First-principles data

We ran r2SCAN on Si₂ON₂ (disilicon dinitride oxide) [Cmc2₁, no. 36] and found that its bulk modulus B0 is 136 GPa.

We ran r2SCAN on CaRu2O6 [Pnma] (at 600 K) and found that its phonon frequency below which 50% of the heat is carried for a grain size of 100 nm is 89 cm⁻¹ and its phonon frequency below which 90% of the heat is carried for a grain size of 100 nm is 295 cm⁻¹.

When rubidium beryllium manganese chloride (RbBe₂MnCl₈) [P1̄, no. 2] is calculated with HSE06, the size of the largest magnetic moment inside any manganese atomic sphere is 3.83 μ_B.

When francium cadmium chloride (FrCdCl₃) [Pm3̄m, no. 221] (strained +1.5% in shear between [110] and [001]) is calculated with DD-RSH-CAM, the calculated bandgap is 4.8 eV.

When ordered ZnSe₀.₂S₀.₈ [P3m1, no. 156] is calculated with r2SCAN shifted to the HSE06 gap, the calculated absorption onset energy minus bandgap is 0.36 eV, the E_onset (direct absorption, α = 10/μm) is 4.49 eV, the direct absorption coefficient at 589 nm is 0.00 per μm and the ideal solar conversion efficiency of a 0.5 micron thick PV cell without phonon-assisted absorption is 5.0 %.

We ran HSE06 on a (112̄0) slab of Li₃AlH₆ (lithium aluminum hexahydride) [R3̄, no. 148] (half a plane of Li termination above 2 H, from the bulk band edges) and found that its surface ionization energy is 5.2 eV.

We ran r2SCAN+SOC on hole carriers in InAs₃O₉ [Cc, no. 9] and found that its absolute Seebeck coefficient S(T = 300 K) at doping level N = 1e+18 cm⁻³ is 661 μV K⁻¹, its absolute Seebeck coefficient S(T = 300 K) at doping level N = 1e+19 cm⁻³ is 463 μV K⁻¹, its absolute Seebeck coefficient S(T = 300 K) at doping level N = 1e+20 cm⁻³ is 269 μV K⁻¹ and its absolute Seebeck coefficient S(T = 300 K) at doping level N = 1e+21 cm⁻³ is 98 μV K⁻¹.

When intermetallic Sr₂PdAg [P4/mmm, no. 123] is calculated with PBEsol, the product of resistivity and electron mean free path, averaged over directions is 16.02 10⁻¹⁶ Ω m², the product of resistivity and electron mean free path in the ab plane is 15.26 10⁻¹⁶ Ω m², the ρλ along the c-axis is 17.80 10⁻¹⁶ Ω m², the Poisson's ratio (Voigt–Reuss–Hill average) is 0.295, the longitudinal sound velocity vl (polycrystalline) is 3.237 km s⁻¹ and the isotropic aggregate VS is 1.746 km s⁻¹.

When tantalum palladium antimonide (Ta₂PdSb₃) [P4̄m2, no. 115] (same cell size and shape as Hf₂PdSb₃) is calculated with r2SCAN-L, the calculated bandgap is 0.0 eV.

We ran r2SCAN with HSE06 band edges on the Ba_Rb defect in rubidium zinc hydride (Rb₂ZnH₄) [Pnma, no. 62] (4c site at fractional coordinates (0.02, 0.25, 0.18), chemical potentials from the compound's predicted decomposition products) (remark: further charges may be stable) and found that its formation energy with the Fermi level at midgap is 0.60 eV.

We ran N12 on copper cobalt iridium sulfide (Cu₂CoIrS₄) [Pm, no. 6] (remark: doubtful) and found that its orientationally averaged effective hole mass (harmonic average) is 1.062 mₑ and its CuIrS₂–CuCoS₂ mixing energy (P21/m endmembers as reference) is 12.08 meV per atom.

We ran r2SCAN on intermetallic Pt₃Sn₂ [Cmcm, no. 63] and found that its plasma frequency is 5.17 eV, its root-mean-square Fermi velocity is 7.39 ×10⁵ m/s, its ρλ is 14.5 ×10⁻¹⁶ Ω m², its lowest Drude plasma frequency is 4.32 eV, its max. plasma freq. is 6.30 eV and its ρλ product along the best axis is 10.7 ×10⁻¹⁶ Ω m².

We ran HSE06 on chalcopyrite CuGaTe2 [I-42d] (+3% uniaxial strain along [110]) (remark: without LO-TO splitting) and found that its highest phonon wavenumber at q = 0 (without LO–TO splitting) is 208 cm⁻¹.

When NbS₂BrCl [P1̄, no. 2] is calculated with r2SCAN+rVV10, the shear modulus of elasticity is 15.8 GPa, the E-modulus is 40.1 GPa, the Poisson's ratio is 0.27, the density is 3.91 g cm⁻³, the bulk modulus (K) is 23.5 GPa and the elastic anisotropy (universal index) is 6.4.

When the As_Se defect (site 1 of 3) in Sn₂NbS₃Se₃ [P3m1, no. 156] (1 out of 12) is calculated with r2SCAN+rVV10, the DOS within ~0.4 eV of EF is 0.219 states/eV per atom.

We ran r2SCAN+rVV10 on barium bismuth oxide (Ba₆Bi₄O) [P4/mnc, no. 128] and found that its energy offset ΔE to the next same-spin valence band is 0.00 eV.